Computed values

WCoY2O6 (R-3) / GGA-PBEsol / theoretical density: 7.535 g/cc / mean nearest-neighbour distance: 2.038 angstrom / lattice parameter a: 5.625 angstrom / lattice parameter c: 12.46 angstrom / mean W-site bond distance (CN = 6): 1.986 angstrom
Bi4AuRh (P2_1/c) / r2SCAN+rVV10 / theoretical density: 12.14 g/cc / decomposition energy ΔE_d (compound minus competing phases): 24 meV/atom / cohesive energy E_c: 3.40 eV/atom / D(E_F): 0.36 per eV per atom
Zr3LaBa2AsO8 (P4/nmm) / r²SCAN / theoretical density: 6.01 g/cc / decomposition energy ΔE_d (compound minus competing phases): 70 meV/atom / cohesive energy E_c: 6.69 eV/atom
glassy Ga2O3–SnO2–HfO2 (43.9 mol% Ga2O3, 41.7 mol% SnO2, 14.4 mol% HfO2) / r2SCAN+rVV10 (remark: a learned potential made the glass) / mass per unit volume: 6.21 g/cc
PdMg5 (P-62m) / r²SCAN / theoretical density: 3.26 g/cc / decomposition energy ΔE_d (compound minus competing phases): 61 meV/atom / cohesive energy E_c: 2.34 eV/atom / D(E_F): 0.36 per eV per atom
Al4Ga2ZnY (P4/mmm) / GGA-PBEsol / theoretical density: 4.554 g/cc / mean nearest-neighbour distance: 2.615 angstrom / lattice parameter a: 4.076 angstrom / lattice parameter c: 8.817 angstrom / mean Zn-site bond distance (CN = 8): 2.572 angstrom
glassy SiO2–B2O3–ZnO–P2O5 (65.9 mol% SiO2, 14.4 mol% B2O3, 14.4 mol% ZnO, 5.4 mol% P2O5) / r2SCAN+rVV10 (remark: a learned potential made the glass) / density (d): 2.415 g/cc / Young modulus: 48.478 GPa / average coordination number of the cations: 3.742 / mean bond distance: 1.604 angstrom / formation energy E_f: -2.659 eV/atom
melt-quenched amorphous Co64Nb14P22 (at.%) / r²SCAN (remark: a learned potential made the glass) / density (d): 8.101 g/cc / formation energy E_f: -0.235 eV/atom
glassy In2O3–ZnO–Al2O3–SnO2 (33.3 mol% In2O3, 42.6 mol% ZnO, 8.5 mol% Al2O3, 15.6 mol% SnO2) / r2SCAN+rVV10 (remark: a learned potential made the glass) / density (d): 6.116 g/cc / Young modulus: 109.503 GPa / average coordination number of the cations: 5.086 / mean bond distance: 2.065 angstrom / formation energy E_f: -1.891 eV/atom
YCoGe (P4/nmm) / r²SCAN / theoretical density: 6.56 g/cc / cohesive energy E_c: 4.89 eV/atom / D(E_F): 0.323 per eV per atom
glassy Ta2O5–GeO2–Nb2O5 (51.2 mol% Ta2O5, 45 mol% GeO2, 3.9 mol% Nb2O5) / r2SCAN+rVV10 (remark: a learned potential made the glass) / density (d): 6.162 g/cc / Young modulus: 72.198 GPa / average coordination number of the cations: 5.073 / mean bond distance: 1.898 angstrom / formation energy E_f: -2.664 eV/atom
MnYC2 (Amm2) / GGA-PBEsol / theoretical density: 5.77 g/cc / decomposition energy ΔE_d (compound minus competing phases): 56 meV/atom / D(E_F): 0.26 per eV per atom
Y4O (C2/c) / r2SCAN+rVV10 / theoretical density: 4.28 g/cc
GaMn2O6 (Pnma) / r²SCAN / theoretical density: 5.01 g/cc / decomposition energy ΔE_d (compound minus competing phases): 144 meV/atom / cohesive energy E_c: 4.70 eV/atom / D(E_F): 0.43 per eV per atom
UNiO4 (I4_1md) / r2SCAN+U / theoretical density: 7.79 g/cc
AlMn (P4/nmm) / r²SCAN / theoretical density: 4.81 g/cc / decomposition energy ΔE_d (compound minus competing phases): 169 meV/atom / cohesive energy E_c: 3.57 eV/atom / D(E_F): 0.40 per eV per atom [expt.: AlMn (τ (L1_0), P4/mmm): density 5.2 g/cm³]